When copper zinc silicon selenide (I-42m, #121) is calculated with DFT (PBEsol), the formation energy is -0.4 eV/atom.
We ran HSE06 hybrid DFT on YHf2B6 (P6/mmm, #191) (remark: doubtful: it includes the strain energy of another functional's geometry) and found that its formation energy is -0.9 eV/atom.
When Mn3PbGe2 (P6/mmm, #191) is calculated with SevenNet-0 (machine-learned potential), the formation energy is 0.0 eV/atom.
When Mg3CH3Br5 (P31m, #157) is calculated with r2SCAN+rVV10, the formation energy is -1.1 eV/atom.
We ran r2SCAN meta-GGA on Sc4Pd9Al24 (P-1, #2) and found that its formation energy is -0.7 eV/atom.
When SrIr3In2 (P6/mmm, #191) is calculated with SevenNet-0 (machine-learned potential), the formation energy is -0.1 eV/atom.
When NaSr3SbO6 (R-3c, #167) is calculated with r2SCAN meta-GGA, the formation energy is -2.6 eV/atom.
When K3MgNi2F9 (P-3m1, #164) is calculated with r2SCAN+U, the formation energy is -3.0 eV/atom.
We ran r2SCAN meta-GGA on SrF3 (P21/m, #11) and found that its formation energy is -3.1 eV/atom.
When Fe13Si3 (Pm-3m, #221) is calculated with r2SCAN meta-GGA, the formation energy is -0.2 eV/atom.
We ran r2SCAN+rVV10 on a random alloy of Cd0.625Sn0.375Se (P63mc) (remark: The cell didn't keep the structure that is given, since its atoms moved up to 2.0 Å from their sites and it was strained by 6%, so its values are those of a distorted form) and found that its formation energy is -0.5 eV/atom.
We ran r2SCAN+rVV10 on RbPaOS2 (P21/m, #11) and found that its formation energy is -2.3 eV/atom.
We ran r2SCAN+U on Rb3WCl2F6 (P-3m1, #164) and found that its formation energy is -2.7 eV/atom.
When Ir5Al (P4/mmm) is calculated with DFT-LDA, the formation energy is 0.1 eV/atom.
We ran r2SCAN+rVV10 on MgPbSeS (P1, #1) and found that its formation energy is -1.1 eV/atom.
We ran r2SCAN+rVV10 on ZrNbTi2Si4 (Pmmm, #47) (remark: doubtful: it includes the strain energy of another functional's geometry) and found that its formation energy is -0.5 eV/atom.
We ran r2SCAN+rVV10 on strontium arsenide (Pnma, #62) and found that its formation energy is -1.4 eV/atom. In the lab, Sr3As2 (phase not stated) shows a formation enthalpy of -147.3 kcal/mol (298 K).
When a configurationally random alloy of CuIn0.625Ga0.375Se2 (I-42d, #122) is calculated with r2SCAN meta-GGA, the formation energy is -0.6 eV/atom.
When LaLi4In (Cmmm) is calculated with SOGGA, the formation energy is -0.1 eV/atom.
When C7H6N2S3 (P21/c, #14) is calculated with r2SCAN+rVV10, the formation energy is 0.0 eV/atom.
When La2Au (Pnma, #62) is calculated with r2SCAN+D4, the formation energy is -0.6 eV/atom.
We ran r2SCAN meta-GGA on NaPbIF2 (Cmcm, #63) and found that its formation energy is -2.2 eV/atom.
We ran r2SCAN meta-GGA on TiRh2 (C2/m) and found that its formation energy is -0.7 eV/atom.
We ran DFT (PBEsol) on ZrPt (Pmma, #51) and found that its formation energy is -1.0 eV/atom. In experiments on ZrPt (Cmcm), the formation enthalpy is -190 kJ/mol, or -0.99 eV/atom.